Computed values

We ran r2SCAN with HSE06 band edges on a missing O atom (V_O) in monoclinic ordered Mg0.75Zn0.25O in Cm, monoclinic (site 2a at 0.3 0 0.3, in the growth that favours it most) (remark: further charges may be stable) and found that its ΔHf (EF = E_VBM + Eg/2) is 1.67 eV.
We ran rVV10 on a sheet of Pt3Se4Te2 in Cm (1 layer) and found that its energy of cleavage is 0.6 J m⁻².
We ran r2SCAN+U on monoclinic ZnUF6 in C2/m, monoclinic and found that its depth of the other spin channel's band edge below the valence band maximum is 2.81 eV and its fully spin-polarised energy range at the bottom of the conduction band is 0.77 eV.
We ran r2SCAN+rVV10 on the monoclinic TaON (100)/cubic SrO (100) interface and found that its separation work is 1.46 J m⁻², its shortest interfacial contact distance is 2.01 Å and its dipole potential step across the interface is 3.72 eV.